Simulation summary

When orthorhombic Cu2CdSiTe2Se2 (space group #42) is calculated with HSE06 + SOC, the intrinsic Seebeck coefficient at 600 K is -466 uV/K and the intrinsic Seebeck coefficient at 900 K is -326 uV/K.

We ran HSE06 on a neutral As vacancy in tetragonal LaZrAs (space group #129) (24-atom cell, chemical potentials of the pure elements) (remark: doubtful: it includes the strain energy of another functional's geometry) and found that its defect formation enthalpy ΔH_f is 5.17 eV.

We ran r2SCAN on monoclinic WNi2RhPt (space group #11) and found that its mean Bader atomic volume of tungsten is 13.1 Å³, its mean Bader atomic volume of nickel is 10.9 Å³, its mean Bader atomic volume of rhodium is 14.4 Å³ and its mean Bader atomic volume of platinum is 16.4 Å³.

When hexagonal HfTaB4 (space group #191) is calculated with r2SCAN, the volume is 9.5 Å³ per atom.

We ran r²SCAN+U on hexagonal Ba3MnTi2O9 (space group #186) and found that its largest sphere-integrated spin magnetisation is 2.60 μB and its altermagnetic stabilisation energy, min E_other − min E_AM is -2.9 meV per magnetic atom.

When triclinic Zr3WMn8 (space group #1) is calculated with r2SCAN, the n(Zr 4d) per atom summed over filled states is 3.3, the normalized first moment of the occupied Zr 4d projected density of states about E_F is -1.86 eV, the n(W 5d) per atom summed over filled states is 5.2, the normalized first moment of the occupied W 5d projected density of states about E_F is -1.76 eV, the n(Mn 3d) per atom summed over filled states is 5.7 and the normalized first moment of the occupied Mn 3d projected density of states about E_F is -2.82 eV.

We ran r2SCAN on BaMg9In3 (space group C2/m) and found that its N_5d(E_F) of Ba in states/(eV·Ba atom) is 0.71, its N_5s(E_F) of In in states/(eV·In atom) is 0.068 and its N_5p(E_F) of In in states/(eV·In atom) is 0.38.

We ran r2SCAN on hexagonal CeAgSn (space group #186) and found that its absolute local spin moment on Ce including SOC is 1.05 μB.

We ran r2SCAN on cubic ScNiPtZn (space group #216) and found that its CIELAB lightness L* is 77, its colour parameter a* is -1, its b* coordinate in CIELAB colour space is 12 and its chroma C* is 12.

We ran r²SCAN with HSE06 band edges on a substitutional Cu impurity at the Li site in tetragonal Li2CN2 (space group #139) and found that its (1+/0) thermodynamic transition level above the valence band edge is 1.87 eV and its donor ionization energy (1+/0) is 3.02 eV.

When monoclinic Cs2Gd6N2Te7 (space group #12) (temperature: 600 K) is calculated with r²SCAN+rVV10, the a-axis phonon thermal conductivity κ_ph is 0.33 W/m·K, the lattice contribution to the b-axis thermal conductivity is 0.95 W/m·K and the lattice thermal conductivity along the c axis is 0.37 W/m·K.

When a Ru vacancy in marcasite-type RuSb2 (Δμ at the growth limit of lowest defect ΔH_f) is calculated with r²SCAN with HSE06 band edges (remark: further charges may be stable), the defect formation energy with E_F halfway between the VBM and CBM is 1.51 eV.

We ran r²SCAN+rVV10 with HSE06 band edges on tetragonal BaO2(001) covered by fluorite CaF2(110) and found that its valence band offset (CaF2 relative to BaO2) is -3.76 eV and its conduction band offset (CaF2 relative to BaO2) is 1.87 eV.

When PbBiCu4FeS6 (space group Pmc21) is calculated with r2SCAN, the single-crystal elastic constant C44 is 21.0 GPa, the single-crystal elastic constant C55 is 20.2 GPa and the single-crystal elastic constant C66 is 37.4 GPa.

We ran HSE06 on monoclinic BaI2·2H2O (space group #15) and found that its calculated minimum vertical gap between the valence and conduction bands is 4.84 eV.

We ran r2SCAN on PdCuZn6 (space group C2/m) and found that its EFG V_zz (Pd) is -2.47 ×10²¹ V/m², its quadrupole asymmetry parameter for palladium is 0.46, its abs(C_Q) for Pd is 39.4 MHz, its highest-frequency Pd NQR line is 11.4 MHz, its EFG V_zz (Cu) is 1.48 ×10²¹ V/m² and its quadrupole asymmetry parameter for copper is 0.73.